Calculated properties

According to r2SCAN meta-GGA, trigonal Ti9C2O4 (space group P-3c1) has a plasma frequency of 2.44 eV, a rms Fermi velocity of 2.44 ×10⁵ m/s, a resistivity times mean free path of 21.3 ×10⁻¹⁶ Ω m², a lowest plasma frequency of 2.39 eV, a highest plasma frequency of 2.55 eV and a resistivity times mean free path along best axis of 19.3 ×10⁻¹⁶ Ω m².
At the r2SCAN meta-GGA level, Pd3AuBi2Sb6 (space group R-3) shows a plasma frequency of 3.30 eV, a rms Fermi velocity of 5.54 ×10⁵ m/s, a resistivity times mean free path of 26.3 ×10⁻¹⁶ Ω m², a lowest plasma frequency of 3.26 eV, a highest plasma frequency of 3.32 eV and a resistivity times mean free path along best axis of 25.9 ×10⁻¹⁶ Ω m².
At the r2SCAN meta-GGA level, SrIr6SiSb3 (space group P-6m2) shows a plasma frequency of 3.04 eV, a rms Fermi velocity of 4.49 ×10⁵ m/s, a resistivity times mean free path of 24.4 ×10⁻¹⁶ Ω m², a lowest plasma frequency of 2.93 eV, a highest plasma frequency of 3.10 eV and a resistivity times mean free path along best axis of 23.4 ×10⁻¹⁶ Ω m².
According to r2SCAN meta-GGA, hexagonal ZnLaGe (space group P63/mmc) has a plasma frequency of 1.97 eV, a rms Fermi velocity of 3.23 ×10⁵ m/s, a resistivity times mean free path of 44.6 ×10⁻¹⁶ Ω m², a lowest plasma frequency of 1.51 eV, a highest plasma frequency of 2.16 eV and a resistivity times mean free path along best axis of 35.7 ×10⁻¹⁶ Ω m².
According to r2SCAN meta-GGA, tetragonal InAg5Ba (space group I-4m2) has a plasma frequency of 4.12 eV, a rms Fermi velocity of 6.83 ×10⁵ m/s, a resistivity times mean free path of 21.6 ×10⁻¹⁶ Ω m², a lowest plasma frequency of 4.12 eV, a highest plasma frequency of 4.13 eV and a resistivity times mean free path along best axis of 21.4 ×10⁻¹⁶ Ω m².
According to r2SCAN+rVV10, monoclinic C10H8BrS8 (space group C2/c) has a plasma frequency of 1.04 eV, a rms Fermi velocity of 2.97 ×10⁵ m/s, a resistivity times mean free path of 147 ×10⁻¹⁶ Ω m², a lowest plasma frequency of 0.48 eV, a highest plasma frequency of 1.59 eV and a resistivity times mean free path along best axis of 64.7 ×10⁻¹⁶ Ω m².
According to r2SCAN meta-GGA, ZrNi2Ge3 (space group I4/mmm) has a plasma frequency of 3.73 eV, a rms Fermi velocity of 5.14 ×10⁵ m/s, a resistivity times mean free path of 19.5 ×10⁻¹⁶ Ω m², a lowest plasma frequency of 2.34 eV, a highest plasma frequency of 4.26 eV and a resistivity times mean free path along best axis of 14.9 ×10⁻¹⁶ Ω m².
According to r2SCAN meta-GGA, cubic InCuPtY (space group F-43m) has a plasma frequency of 5.58 eV, a rms Fermi velocity of 6.81 ×10⁵ m/s and a resistivity times mean free path of 11.1 ×10⁻¹⁶ Ω m².
According to r2SCAN meta-GGA, trigonal Zn2MgLaGe2 (space group P-3m1) has a plasma frequency of 5.23 eV, a rms Fermi velocity of 8.60 ×10⁵ m/s, a resistivity times mean free path of 16.1 ×10⁻¹⁶ Ω m², a lowest plasma frequency of 3.28 eV, a highest plasma frequency of 5.97 eV and a resistivity times mean free path along best axis of 12.6 ×10⁻¹⁶ Ω m².
At the r2SCAN meta-GGA level, cubic Zn3PdSc (space group Pm-3m) shows a plasma frequency of 3.00 eV, a rms Fermi velocity of 3.25 ×10⁵ m/s and a resistivity times mean free path of 19.5 ×10⁻¹⁶ Ω m².
At the r2SCAN meta-GGA level, tetragonal Rh3Zr2Sc (space group P4/mmm) shows a plasma frequency of 5.53 eV, a rms Fermi velocity of 4.98 ×10⁵ m/s, a resistivity times mean free path of 8.46 ×10⁻¹⁶ Ω m², a lowest plasma frequency of 5.40 eV, a highest plasma frequency of 5.78 eV and a resistivity times mean free path along best axis of 8.31 ×10⁻¹⁶ Ω m².
At the r2SCAN+rVV10 level, BaPd3Bi (space group Imma) shows a plasma frequency of 2.97 eV, a rms Fermi velocity of 4.00 ×10⁵ m/s, a resistivity times mean free path of 24.9 ×10⁻¹⁶ Ω m², a lowest plasma frequency of 2.70 eV, a highest plasma frequency of 3.14 eV and a resistivity times mean free path along best axis of 23.8 ×10⁻¹⁶ Ω m².
At the r2SCAN meta-GGA level, tetragonal GaRuCu2 (space group P4/mmm) shows a plasma frequency of 4.53 eV, a rms Fermi velocity of 5.28 ×10⁵ m/s, a resistivity times mean free path of 14.3 ×10⁻¹⁶ Ω m², a lowest plasma frequency of 4.16 eV, a highest plasma frequency of 4.70 eV and a resistivity times mean free path along best axis of 13.7 ×10⁻¹⁶ Ω m².
According to r2SCAN meta-GGA, Pd2AuIn (space group Pmma) has a plasma frequency of 5.54 eV, a rms Fermi velocity of 8.70 ×10⁵ m/s, a resistivity times mean free path of 14.7 ×10⁻¹⁶ Ω m², a lowest plasma frequency of 4.75 eV, a highest plasma frequency of 6.70 eV and a resistivity times mean free path along best axis of 10.6 ×10⁻¹⁶ Ω m².
At the r2SCAN meta-GGA level, monoclinic ZnNi2Sc8 (space group C2/m) shows a plasma frequency of 1.98 eV, a rms Fermi velocity of 1.98 ×10⁵ m/s, a resistivity times mean free path of 27.0 ×10⁻¹⁶ Ω m², a lowest plasma frequency of 1.07 eV, a highest plasma frequency of 2.69 eV and a resistivity times mean free path along best axis of 14.6 ×10⁻¹⁶ Ω m².
According to r2SCAN meta-GGA, tetragonal Ga3Nb4Ta (space group I4/mcm) has a plasma frequency of 2.56 eV, a rms Fermi velocity of 2.74 ×10⁵ m/s, a resistivity times mean free path of 23.1 ×10⁻¹⁶ Ω m², a lowest plasma frequency of 1.91 eV, a highest plasma frequency of 3.51 eV and a resistivity times mean free path along best axis of 13.8 ×10⁻¹⁶ Ω m².